La2PtCuP2 in P-6m2 by SevenNet-l3i5 (machine-learned potential) → volume of the conventional unit cell 125.1 Å³, number of formula units Z 1